First-principles data

compound  space group  functional  real part of the relative permittivity at 633 nm  absorptive part ε2 of the complex permittivity for 633 nm light
Ir2Cu3Zn4  C2/m  r2SCAN meta-GGA  -9.8  19
orthorhombic Mg6RhIr  Pmm2, #25  r2SCAN meta-GGA  -6.5  19